r²SCAN predicts that A15 Nb3Ge (space group Pm-3n, No. 223) has a CIE L* of 80, an a* coordinate in CIELAB color space of 0.00, a CIE b* of 2 and a C* (CIELAB color) of 2.
r²SCAN predicts that Ti2TaB4 (space group Immm) has a CIE L* of 76, an a* coordinate in CIELAB color space of 2, a CIE b* of 2 and a C* (CIELAB color) of 3.